formula; symmetry; functional; theoretical band gap [eV]
ordered Cd0.75Zn0.25S; P-4m2, no. 115; an optimally tuned hybrid with spin-orbit coupling; 2.81
ordered CaTe0.25S0.75; Pm-3m, no. 221; HSE06; 3.03
NaH; Fm-3m; PBE0@PBE; 5.53
EuNi2Ge2; I4/mmm, no. 139; r2SCAN; 0.00